First-principles data

| Formula | Symmetry | System | Functional | Remark | Result |
|---|---|---|---|---|---|
| Ti2Ga3 | P4/m | (110) surface, ending in Ti over 2 Ga and, on the other side, ending in Ga over TiGa | r2SCAN | - | γ_avg 1.67 J/m²; isotropic part of the mean tensile surface stress 2.0 N/m |
| Au1 Ge3 Te4 | Amm2 | - | r2SCAN+rVV10 | - | computed electronic band gap 0.00 eV |
| Mg4 S6 Si1 | Cc | - | r2SCAN | signs depend on the cell's orientation | ionic contribution to the electro-optic coefficient r23 -0.83 pm/V; ionic contribution to the electro-optic coefficient r31 -0.21 pm/V; ionic contribution to the electro-optic coefficient r53 -0.12 pm/V; ionic contribution to the electro-optic coefficient r13 -0.32 pm/V; ionic contribution to the electro-optic coefficient r33 0.00 pm/V; ionic contribution to the electro-optic coefficient r21 0.32 pm/V |
| La3 Mg2 Pd4 | C2/m | - | r2SCAN | - | mean Bader basin volume V_Bader of La 23.3 Å^3; mean Bader basin volume V_Bader of Mg 8.1 Å^3; mean Bader basin volume V_Bader of Pd 31.6 Å^3 |
| AuCd3 | Pm-3m | - | r2SCAN | - | G 8 GPa; E 23 GPa |
| stannite Cu2CoSnS4 | - | - | vdW-DF-cx | without LO-TO splitting | ω_max(Γ) 331 1/cm |
| Bi1 O3 Sr1 | R-3c | - | r2SCAN | - | interband contribution to ε_2 at 0.5 eV 0.07; interband contribution to ε_2 at 0.75 eV 0.06; interband contribution to ε_2 at 1 eV 0.07; interband contribution to ε_2 at 1.25 eV 0.06; interband contribution to ε_2 at 1.5 eV 0.06; interband contribution to ε_2 at 2 eV 0.06 |
| Cu1 Sn1 | P2_1/m | - | SevenNet-l3i5 (machine-learned potential) | - | lowest optical phonon frequency at Γ (imaginary shown as negative) 57.83 1/cm |
| Fe1 Pd1 Re1 | P3m1 | - | HSE06 | not the ground state; doubtful | elastic tensor component C13 121.5 GPa; elastic tensor component C33 478.3 GPa; elastic tensor component C44 92.28 GPa; VRH Poisson's ratio 0.325; isotropic aggregate V_P 5.361 km s⁻¹; S-wave velocity of the polycrystalline material 2.732 km s⁻¹ |
| Fe1 Ge1 N2 | P6_3/mmc | - | OFR2 | - | electronic density of states near the Fermi level (within about 0.2 eV) 0.391 states/eV per atom; spin polarization near the Fermi level -18.92 %; highest spin moment of any atom 1.558 Bohr magnetons |
| B1 Cu3 K4 O5 | P2_1/m | - | r2SCAN+U | - | G 13 GPa; E 34 GPa |
| Ca1 H1 I1 | P4/nmm | 2D sheet, 3-layer stack | PET-OMat-S+D3(BJ) (machine-learned potential) | - | energy of cleavage 0.31 J/m² |
| Se1 Si64 | P-43m | - | r2SCAN | - | formation enthalpy 0.08 eV atom⁻¹ |
| N2 O1 Si2 | Cmc2_1 | vacancy on the silicon sublattice (V_Si) | r2SCAN | v_Si(-3) may not be converged; v_Si(-4) may not be converged; v_Si can rearrange into a lower defect | charge-state transition level (-3/-4) referenced to the VBM 3.93 eV |
| B2 RhAl | Pm-3m | - | PBEsol+DMFT at 600 K with a fixed double counting | - | share of the density of states projected onto magnetic ions at the poorer gap edge in dynamical mean-field theory (0 if there is no gap or a wide band sets it) 0.00 % |
| Pb7 Sn1 Te8 | Fm-3m | temperature: 300 K | r2SCAN+rVV10 | - | median heat-carrier MFP 3.7 nm; median group velocity of heat-carrying phonons 1.3 km s⁻¹; thermal-conductivity-weighted median phonon lifetime 2.7 ps |
| Ga1 In1 O4 Zn1 | R3m | chromium atom occupying a gallium lattice site (Cr_Ga), at the defect's most favorable μ limit | r2SCAN with HSE06 band edges | - | formation energy in the +3 charge state with the Fermi level at the valence band maximum -2.01 eV; formation energy in the +2 charge state with the Fermi level at the valence band maximum -1.75 eV; formation energy in the +1 charge state with the Fermi level at the valence band maximum -0.94 eV; formation energy in the 0 charge state with the Fermi level at the valence band maximum 1.02 eV; formation energy in the -1 charge state with the Fermi level at the valence band maximum 4.66 eV |
| amorphous La2O3-MgO-HfO2 (34.6 mol% MgO and 15 mol% HfO2, balance La2O3) | - | - | r2SCAN+rVV10 | a learned potential made the glass | minimum thermal conductivity at room temperature (Cahill-Pohl model) 0.78 W/(m K); high-T Cahill-Watson-Pohl minimum thermal conductivity 0.85 W/(m K); compressional wave velocity 4.72 km s⁻¹; transverse speed of sound 2.37 km s⁻¹ |
| Ir2 Pt1 | Immm | 193Ir Mössbauer spectroscopy | r2SCAN | - | δ_IS (Ir, rel. to Ir metal) -0.26 mm/s |
| Al4P3As | R3m | at 8 GPa | PET-OMAD-S+D3(BJ) (machine-learned potential) | - | Tr(κ_L)/3 at room temperature 23.23 W/(m K); κ_lat ⊥ c at room temperature 27.42 W/(m K); average κ_L at room temperature (isotopically pure) 23.23 W/(m K) |
| Ge2 Ru2 Sr1 | Fddd | 99Ru Mössbauer spectroscopy | r2SCAN | - | δ_IS (Ru, rel. to Ru metal) -0.39 mm/s; ruthenium nuclear quadrupole coupling e²Qq 0.56 mm/s; V_zz(Ru) 7.20 ×10²¹ V/m²; electric field gradient asymmetry η at the ruthenium nucleus 0.16 |
| Na3 Pm2 Se6 Y1 | C2/m | - | r2SCAN+rVV10 shifted to the HSE06 gap | 4f levels left out | direct absorption onset at α = 1 μm⁻¹ 3.41 eV; computed energy difference ΔE (absorption onset minus band gap) 0.84 eV; direct absorption onset at α = 10 μm⁻¹ 3.49 eV; direct-transition absorption coefficient α(589 nm) 0.00 per μm; theoretical maximum power conversion efficiency of a 0.5 μm thick solar cell from direct absorption 1.4 % |
| Al2 O3 | - | diffusion of the Cl_O-V_O complex, θ-phase, singly positive | RPA+ on r2SCAN's orbitals | At the highest saddle the closed shell isn't the lowest electronic state; this method missed its lab check | migration energy along the [0 1 0] direction 4.71 eV |
| Ni-diopside (CaNiSi2O6) | - | - | r2SCAN+U | - | B/G 1.79; longitudinal wave speed c_L 7.56 km s⁻¹; transverse sound velocity 4.28 km s⁻¹; average sound velocity 4.76 km s⁻¹; θ_D 638 K; theoretical minimum κ_L 1.8 W/(m K) |